Calculated properties

AlBi2Te3 in P-3m1 by r²SCAN+D4 → density 6.52 g/cm³, energy above competing phases 81 meV/atom
Cu9Pb2O8 in P-1 by r²SCAN+U+rVV10 → density 6.81 g/cm³, states at Fermi level 0.129 per eV per atom
ZnBi4O9 in P2/c by r²SCAN → density 8.60 g/cm³, energy above competing phases 64 meV/atom, cohesive energy 3.67 eV/atom
ZrMnPbO5 in P4/nmm by r²SCAN+U+rVV10 → density 6.14 g/cm³, energy above competing phases 219 meV/atom